Q: What does r²SCAN+rVV10 give for gold(100) (Fm3̄m)/zinc aluminum selenide (001) (I4̄), coincidence cell 2 (remark: this method failed a lab check: work of separation)?
A: The work of separation is 0.863 J/m².

Q: What does DFT (PBEsol) give for Zr₂AuP (Amm2, #38) (remark: without LO-TO splitting)?
A: The highest zone-center phonon frequency is 307 cm⁻¹.

Q: What does r2SCAN meta-GGA give for Nb₂Ru₅SnB₂ (P4/mbm, #127)?
A: The field gradient Vzz (B) is 0.23 ×10²¹ V/m², the field gradient's asymmetry (B) is 0.29, the quadrupole coupling size (B) is 0.230 MHz and the highest NQR line (B) is 0.117 MHz.

Task: estimate the r²SCAN with HSE06 band edges result for a B vacancy in Tb₃WO₆(BO₃) (P6₃, #173) (remark: further charges may be stable).
Answer: zero phonon line (hole capture at charge 0) 2.61 eV

Task: estimate the r2SCAN meta-GGA result for Ca₃Ni₂Si₇ (Cmmm, #65).
Answer: states at the Fermi level 0.44 per eV per atom

Q: What does r²SCAN shifted to the HSE06 gap give for Na₂AgTiF₈ (Cmmm, #65)?
A: The refractive index at 589 nm (along a) is 1.74, the refractive index at 589 nm (along b) is 1.49 and the refractive index at 589 nm (along c) is 1.63.

Task: estimate the r²SCAN+rVV10 result for NpSe₂BrCl (P1̄, #2).
Answer: mean Bader basin volume (Np) 19.3 Å³, mean Bader basin volume (Se) 31.3 Å³, mean Bader basin volume (Br) 36.3 Å³ and mean Bader basin volume (Cl) 30.0 Å³

Task: estimate the HSE06 + spin-orbit coupling result for ScAuSi (P6̄m2, #187).
Answer: undoped conductivity over relaxation time (300 K) 43 ×10¹⁸ per Ω m s, undoped conductivity over relaxation time (600 K) 46 ×10¹⁸ per Ω m s and undoped conductivity over relaxation time (900 K) 51 ×10¹⁸ per Ω m s

Q: What does r2SCAN meta-GGA give for Li₃PaSe₄ (P2/c, #13)?
A: The energy above hull is 0.0 meV/atom, the cohesive energy is 4.18 eV/atom, the density is 5.30 g/cm³ and the formation energy with spin-orbit coupling is -1.532 eV/atom.

Q: What does HSE06 hybrid DFT give for a (111)-oriented surface of BaSr₅Te₆ (C2/m, #12) (top layer Sr₂Te₂, then BaSrTe₂, from the bulk band edges)?
A: The surface electron affinity is 2.51 eV.

Task: estimate the r2SCAN meta-GGA result for Y₂NiGa₇ (P4mm, #99).
Answer: interband ε2 (0.5 eV) 77, interband ε2 (0.75 eV) 65, interband ε2 (1 eV) 43, interband ε2 (1.25 eV) 42, interband ε2 (1.5 eV) 36 and interband ε2 (2 eV) 30

Measurements on Ni on Al2O3 (amorphous) find a Schottky barrier for electrons of 3.5 eV (ALD film on (100) Si, not crystallized, internal photoemission).
Q: What does r²SCAN+rVV10 with HSE06 band edges give for nickel(001) on an alumina(011̄2) (corundum structure) substrate?
A: The electron barrier is 4.18 eV.

Q: What does r²SCAN with HSE06 band edges give for interstitial H in SrVO2(SeO3)F (Pbca) (in the growth that favours it most) (remark: further charges may be stable)?
A: The formation energy with Fermi level in mid gap is 0.27 eV.

Task: estimate the r²SCAN + spin-orbit coupling result for Ga₂Se₅ (C2/m, #12).
Answer: undoped Seebeck coefficient (900 K) -388 μV/K

Task: estimate the r²SCAN+rVV10 with HSE06 band edges result for a Pd₃Te₂(110) (Cmcm)/lanthanum oxide (0001) (P3̄m1) stack (remark: this method failed a lab check: a barrier's change between two metals on one substrate).
Answer: electron barrier 2.93 eV and hole barrier 2.35 eV

Task: estimate the r2SCAN meta-GGA result for ScInIrO₆ (P3̄1c, #163).
Answer: sizes of spin moments (with spin-orbit coupling, Ir) 1.00 μB and sizes of spin moments (with spin-orbit coupling, O) 0.16 μB

Q: What does r2SCAN meta-GGA give for Y₂NiGa (P4/mmm, #123)?
A: The interband ε2 (3 eV) is 14 and the interband ε2 (5 eV) is 6.8.

Q: What does DFT (PBEsol) give for MgMnRhPt (F4̄3m, #216)?
A: The formation energy is -0.41 eV per atom.

Q: What does r2SCAN meta-GGA give for Y₃SbTe₂ (Immm, #71)?
A: The lowest optical phonon at the zone centre (negative if imaginary) is 54.01 cm⁻¹.

Task: estimate the r2SCAN meta-GGA result for LaPdCuGe₂ (I4̄m2, #119).
Answer: bulk modulus 108 GPa

Q: What does r2SCAN meta-GGA give for Fe₉Ge (C2/m, #12) (+1.6% [001] uniaxial strain)?
A: The density of states within about 0.2 eV of the Fermi level is 0.397 states/eV per atom, the spin polarisation near the Fermi level is -10.17 % and the largest spin moment on one atom is 2.594 μB.

Q: What does r2SCAN meta-GGA give for LaY₂GaC (P4/mmm, #123)?
A: The field gradient Vzz (La) is -29.8 ×10²¹ V/m², the field gradient's asymmetry (La) is 0.00, the quadrupole coupling size (La) is 149 MHz, the highest NQR line (La) is 31.8 MHz, the field gradient Vzz (Y) is -24.5 ×10²¹ V/m² and the field gradient's asymmetry (Y) is 0.08.

Task: estimate the r²SCAN+U result for LiAgPuF₆ (P3̄1c, #163).
Answer: magnetisation 0.35 T

Task: estimate the r2SCAN meta-GGA result for recoil-free γ-ray resonance absorption by iridium-193 in LaNiIrAs₂ (P4/nmm, #129).
Answer: isomer shift against Ir metal (Ir) 0.23 mm/s